| formula | space group | method | centroid of the occupied Ba p-projected density of states [eV] |
|---|---|---|---|
| BaGeF6 | R-3m | r2SCAN meta-GGA | -8.50 |
| rhombohedral BaSiF6 | R-3m, #166 | r2SCAN meta-GGA | -8.67 |